Computed values

Ca2IrLaSr in #123 by r2SCAN, for the best-conducting or the mean polarisation (remark: above a zero of ε1 at 0.59 eV that is too damped to count) → lowest plasmon energy ħω_p (highest-conductivity or averaged polarization) 9.87 eV
Ni9SiSb2 in P-3m1 by r2SCAN, for the best-conducting or the mean polarisation (remark: above a zero of ε1 at 0.56 eV that is too damped to count) → lowest plasmon energy ħω_p (highest-conductivity or averaged polarization) 17.78 eV
Sc2InS4 in Fd-3m by r2SCAN, for the best-conducting or the mean polarisation (remark: above a zero of ε1 at 0.80 eV that is too damped to count) → lowest plasmon energy ħω_p (highest-conductivity or averaged polarization) 18.11 eV
Co4La11Mg9 in #65 by r2SCAN, for the best-conducting or the mean polarisation → lowest plasmon energy ħω_p (highest-conductivity or averaged polarization) 11.04 eV
Mo3O6F2 in P2/m, wavelength: 555, thickness: 200 by r2SCAN, for the best-conducting or the mean polarisation → lowest plasmon energy ħω_p (highest-conductivity or averaged polarization) 2.13 eV
HfZr5N6 in C2/m by r2SCAN, for the best-conducting or the mean polarisation → lowest plasmon energy ħω_p (highest-conductivity or averaged polarization) 3.30 eV
Hf2Sn in #62 by r2SCAN+rVV10, for the best-conducting or the mean polarisation (remark: above a zero of ε1 at 0.61 eV that is too damped to count) → lowest plasmon energy ħω_p (highest-conductivity or averaged polarization) 17.43 eV
Sb3Te2 in #166 by r2SCAN, for the best-conducting or the mean polarisation (remark: above a zero of ε1 at 0.91 eV that is too damped to count) → lowest plasmon energy ħω_p (highest-conductivity or averaged polarization) 16.46 eV
N4Ti3W in #221 by r2SCAN, for the best-conducting or the mean polarisation (remark: above a zero of ε1 at 3.15 eV that is too damped to count) → lowest plasmon energy ħω_p (highest-conductivity or averaged polarization) 16.20 eV